DFT results

At the r²SCAN+rVV10 level, Sb35Se38Te27 glass (remark: a learned potential made the glass; this method failed its lab check; its conductivities tend to be low) shows a κAF at 300 K of 0.168 W/m·K and a thermal diffusivity (300 K) of 0.134 mm²/s. According to r²SCAN+rVV10, 48.1MgO-19.6Al2O3-25.3SiO2-7Na2O glass (mol%) (remark: a learned potential made the glass; this method failed its lab check; its conductivities tend to be low) has a κAF at 300 K of 1.13 W/m·K and a thermal diffusivity (300 K) of 0.485 mm²/s. At the r²SCAN+rVV10 level, 74.4SiO2-11.1P2O5-14.4ZrO2 glass (mol%) (remark: a learned potential made the glass; this method failed its lab check; its conductivities tend to be low) shows a κAF at 300 K of 0.781 W/m·K and a thermal diffusivity (300 K) of 0.441 mm²/s. According to r²SCAN+rVV10, Si65N16H19 glass (mass density 2.004 g cm⁻³) (remark: a learned potential made the glass; this method failed its lab check; its conductivities tend to be low) has a κAF at 300 K of 0.559 W/m·K and a thermal diffusivity (300 K) of 0.351 mm²/s. At the r²SCAN+rVV10 level, Ge25Ga19Se46Te10 glass (remark: a learned potential made the glass; this method failed its lab check; its conductivities tend to be low) shows a κAF at 300 K of 0.194 W/m·K and a thermal diffusivity (300 K) of 0.135 mm²/s. At the r²SCAN+rVV10 level, amorphous Hf48Si25Zr17Al10 oxide (remark: a learned potential made the glass; this method failed its lab check; its conductivities tend to be low) shows a κAF at 300 K of 0.724 W/m·K and a thermal diffusivity (300 K) of 0.317 mm²/s. According to r²SCAN+rVV10, Ge24Te76 glass (remark: a learned potential made the glass; this method failed its lab check; its conductivities tend to be low) has a κAF at 300 K of 0.123 W/m·K and a thermal diffusivity (300 K) of 0.110 mm²/s. According to r²SCAN+rVV10, 78SiO2-9.9P2O5-12.1GeO2 glass (mol%) (remark: a learned potential made the glass; this method failed its lab check; its conductivities tend to be low) has a κAF at 300 K of 0.769 W/m·K and a thermal diffusivity (300 K) of 0.458 mm²/s. According to r²SCAN+rVV10, 88.9ZnO-11.1In2O3 glass (mol%) (remark: a learned potential made the glass; this method failed its lab check; its conductivities tend to be low) has a κAF at 300 K of 0.789 W/m·K and a thermal diffusivity (300 K) of 0.293 mm²/s. According to r²SCAN+rVV10, Ge20As50Se30 glass (remark: a learned potential made the glass; this method failed its lab check; its conductivities tend to be low) has a κAF at 300 K of 0.169 W/m·K and a thermal diffusivity (300 K) of 0.116 mm²/s. At the r²SCAN+rVV10 level, amorphous Zn33Ga30In23Al14 oxide (remark: a learned potential made the glass; this method failed its lab check; its conductivities tend to be low) shows a κAF at 300 K of 0.746 W/m·K and a thermal diffusivity (300 K) of 0.296 mm²/s.